Compound; Space group; Case; Theory; Result
magnesium dioxide; Pa-3; -; DFT (r2SCAN); "lowest optical phonon frequency at Γ (imaginary shown as negative) 228.0 cm⁻¹; mean phonon thermal conductivity κ_ph at a temperature of 300 K 40.42 W/(m K); average κ_L at room temperature (isotopically pure) 43.09 W/(m K)"
Ni2AuSn2; P3m1; at p = 9 GPa; MACE-MPA-0 (machine-learned potential); lowest optical phonon frequency at Γ (imaginary shown as negative) 86.62 cm⁻¹
Sr2PtH4; I4/mmm; +1% biaxial strain in the (001) plane; DFT (PBEsol); lowest optical phonon frequency at Γ (imaginary shown as negative) 83.34 cm⁻¹
Na2GeBr2Cl2; Cmmm; +2% uniaxial strain along [010]; DFT (PBEsol); "lowest optical phonon frequency at Γ (imaginary shown as negative) 40.69 cm⁻¹; mean high-frequency relative permittivity 3.642; orientationally averaged refractive index in the long-wavelength limit 1.909"
L10 CoPt; P4/mmm; uniaxially strained by +2.4% along [110], zero transverse strain; BEEF-vdW; lowest optical phonon frequency at Γ (imaginary shown as negative) 134.7 cm⁻¹
InGaSSe; R3m; -; rev-vdW-DF2; lowest optical phonon frequency at Γ (imaginary shown as negative) 51.15 cm⁻¹
Zr2TiHfO8; C222; -; DFT (PBEsol); lowest optical phonon frequency at Γ (imaginary shown as negative) 92.00 cm⁻¹
CdZn3O4; P3m1; -; DFT (PBEsol); "lowest optical phonon frequency at Γ (imaginary shown as negative) 41.63 cm⁻¹; mean phonon thermal conductivity κ_ph at a temperature of 300 K 11.51 W/(m K); κ_ph(300 K) perpendicular to the c axis 14.10 W/(m K); lattice contribution to the c-axis thermal conductivity at room temperature 6.336 W/(m K); average κ_L at room temperature (isotopically pure) 12.21 W/(m K)"
HfTi2Ru3; P4/mmm; -; DFT (r2SCAN); lowest optical phonon frequency at Γ (imaginary shown as negative) 92.70 cm⁻¹
MgGa2SiN4; I-42m; at p = 6 GPa; DFT (r2SCAN); "lowest optical phonon frequency at Γ (imaginary shown as negative) 216.4 cm⁻¹; mean high-frequency relative permittivity 4.711; orientationally averaged refractive index in the long-wavelength limit 2.170; optical birefringence (extraordinary minus ordinary) 0.017"
ZrSn5O3; P31m; -; PET-OMat-S (machine-learned potential); lowest optical phonon frequency at Γ (imaginary shown as negative) -31.12 cm⁻¹
orthorhombic magnesium metasilicate perovskite; -; -; DFT (r2SCAN); lowest optical phonon frequency at Γ (imaginary shown as negative) 180.5 cm⁻¹
Sc2SnAs; R-3m; -; HISS; lowest optical phonon frequency at Γ (imaginary shown as negative) 109.9 cm⁻¹
MoNAs; Cmc21; -; PET-MAD-S 1.6 (machine-learned potential); lowest optical phonon frequency at Γ (imaginary shown as negative) 150.0 cm⁻¹
SbNbO4; Cmc21; -0.8% equibiaxial strain in (001); hybrid DFT (HSE06); lowest optical phonon frequency at Γ (imaginary shown as negative) 68.98 cm⁻¹
InGaS2; P21/m; +2.4% equibiaxial strain in (010); DFT (LDA); lowest optical phonon frequency at Γ (imaginary shown as negative) 35.74 cm⁻¹